Cd1 Cs2 Se2 [Ibam, No. 72] | DFT-PBEsol | volume of the unit cell (Z = 4): 747.5 Å³